Computed values

compound & symmetry & system & functional & result \\
\hline
NpPS & Cm, No. 8 & - & r2SCAN meta-GGA & energy above hull 17 meV/atom; cohesive energy 5.19 eV/atom; states at Fermi level 0.17 per eV per atom; unenhanced Sommerfeld coefficient 1.17 mJ/(mol K²); density 8.07 g/cm³; formation energy with spin-orbit coupling -1.570 eV/atom \\
ZrRh5Ga4 & P4/mmm & - & r2SCAN meta-GGA & energy above hull 50 meV/atom; cohesive energy 5.19 eV/atom; states at Fermi level 0.34 per eV per atom; unenhanced Sommerfeld coefficient 8.0 mJ/(mol K²); density 10.28 g/cm³ \\
SrCaMgAsSb & Cmc2$_1$, No. 36 & - & PET-OMAD-S (machine-learned potential) & lowest optical phonon at the zone centre (negative if imaginary) 58.22 cm⁻¹; mean linear thermal expansion coefficient at 300 K 16.86 10⁻⁶/K; mean Grüneisen parameter at 300 K 1.340; heat capacity at constant pressure at 300 K 121.45 J/(mol K); entropy at 298.15 K 187.05 J/(mol K) \\
Nb$_4$P$_5$ & I4/m, No. 87 & -1% biaxial strain in the (001) plane & PBEsol+DMFT & electronic heat capacity coefficient γ 13.644 mJ/(mol K²) \\
SrCa2Fe6As6 & C2/m & - & r2SCAN meta-GGA & energy above hull 8 meV/atom; cohesive energy 4.01 eV/atom; states at Fermi level 0.10 per eV per atom; unenhanced Sommerfeld coefficient 3.6 mJ/(mol K²); density 5.53 g/cm³ \\
Ca$_3$Co$_2$Ge$_4$ & C2/m, No. 12 & - & r2SCAN meta-GGA & energy above hull 61 meV/atom; cohesive energy 3.97 eV/atom; states at Fermi level 0.46 per eV per atom; unenhanced Sommerfeld coefficient 9.81 mJ/(mol K²); density 4.95 g/cm³ \\
BaLa2Se4 & I-42d & - & r²SCAN+rVV10 & vibrational entropy (50 K) 39.2 J/(mol K); vibrational entropy (100 K) 115.5 J/(mol K); vibrational entropy (200 K) 221.9 J/(mol K); vibrational entropy (298 K) 288.4 J/(mol K); vibrational entropy (600 K) 408.8 J/(mol K); vibrational entropy (1000 K) 497.7 J/(mol K) \\
ruarsite (RuAsS) & - & - & r2SCAN meta-GGA & vibrational entropy (50 K) 2.4 J/(mol K); vibrational entropy (100 K) 14.1 J/(mol K); vibrational entropy (200 K) 44.4 J/(mol K); vibrational entropy (298 K) 68.7 J/(mol K); vibrational entropy (600 K) 117.0 J/(mol K); vibrational entropy (1000 K) 154.5 J/(mol K) \\
V$_6$Mn$_5$Co & Immm, No. 71 & - & r2SCAN meta-GGA & energy above hull 43 meV/atom; cohesive energy 4.25 eV/atom; states at Fermi level 0.51 per eV per atom; unenhanced Sommerfeld coefficient 14.4 mJ/(mol K²); density 6.93 g/cm³ \\
NbPdSi & Pnma, No. 62 & -1% uniaxial strain along [100] & PBEsol+DMFT & electronic heat capacity coefficient γ 4.452 mJ/(mol K²) \\
Ca$_5$Ag$_2$Ge & I4/mcm, No. 140 & - & r2SCAN meta-GGA & energy above hull 48 meV/atom; cohesive energy 2.89 eV/atom; states at Fermi level 0.40 per eV per atom; unenhanced Sommerfeld coefficient 7.52 mJ/(mol K²); density 3.55 g/cm³ \\
Hg$_3$BeS$_4$ & I$\bar{4}$2m, No. 121 & element: Hg & r²SCAN, harmonic, at constant volume & harmonic heat capacity at 298 K by r2SCAN 179.2 J/(mol K) \\
La$_3$Ag$_3$Ga & C2/m, No. 12 & - & r2SCAN meta-GGA & energy above hull 55 meV/atom; cohesive energy 3.67 eV/atom; states at Fermi level 0.87 per eV per atom; unenhanced Sommerfeld coefficient 14.35 mJ/(mol K²); density 7.14 g/cm³ \\
Cu$_4$Al & P2$_1$3, No. 198 & - & r2SCAN meta-GGA & energy above hull 39 meV/atom; cohesive energy 3.96 eV/atom; states at Fermi level 0.26 per eV per atom; unenhanced Sommerfeld coefficient 3.10 mJ/(mol K²); density 7.66 g/cm³ \\
LuFe$_4$Ge$_2$ & P4$_2$/mnm, No. 136 & - & PBEsol+DMFT & electronic heat capacity coefficient γ 64.617 mJ/(mol K²) \\
TaNb14Pt & Cmmm & - & r2SCAN meta-GGA & energy above hull 14 meV/atom; cohesive energy 6.59 eV/atom; states at Fermi level 1.04 per eV per atom; unenhanced Sommerfeld coefficient 39.0 mJ/(mol K²); density 9.81 g/cm³; formation energy with spin-orbit coupling -0.115 eV/atom \\